Bi2CmO4Br in P4/mmm, No. 123 by r2SCAN shifted to the HSE06 gap → calculated excess of the optical onset over the energy gap 1.80 eV, direct absorption edge (α = 10 μm⁻¹) 4.24 eV, optical absorption coefficient for vertical transitions at a wavelength of 589 nm 0.00 per μm, ideal PCE at 0.5 μm absorber thickness (direct transitions only) 3.1 %
Th2C2S in C2/c by r2SCAN → total DOS at the Fermi energy calculated with SOC 0.34 per eV per atom
PbTiAs2O8 in C2/m, +3% biaxial strain in the (010) plane by r2SCAN → calculated minimum vertical band gap 2.916 eV
zinc-blende ZnTe(111)B/rhombohedral Bi2Te2S(0001) heterostructure by r2SCAN+rVV10 with HSE06 band edges → VBO (ZnTe relative to Bi2Te2S) 0.713 eV, CBO (ZnTe relative to Bi2Te2S) 2.51 eV
Al1 In1 Mg1 O6 Si1 in R3, No. 146 by HSE06 → calculated band gap E_g 5.01 eV
MgAl3Si6 in Pmma by r2SCAN → bulk modulus K 85 GPa
Al2 As1 Sb1 in P-4m2, No. 115 by r2SCAN + SOC (remark: The undoped crystal's own electrons and holes change the coefficient by 10 μV/K or more up to 10¹⁸ per cm³ at 900 K, and the second set's often at heavier doping and lower temperature too. Those values hang on the gap, and on giving electrons and holes the same relaxation time. r2SCAN usually makes a gap too narrow. HSE06 gives these bands a gap of 1.14 eV) → Seebeck tensor component S_aa at 600 K without doping -245 μV/K, Seebeck tensor component S_aa at 900 K without doping -155 μV/K, thermoelectric power of the undoped crystal parallel to the c axis at 600 K -238 μV/K, thermoelectric power of the undoped crystal parallel to the c axis at 900 K -144 μV/K
Os3 Sc2 Ta1 in Cmmm, No. 65, (0 1 0)-oriented surface by r2SCAN → surface formation energy 2.38 J/m2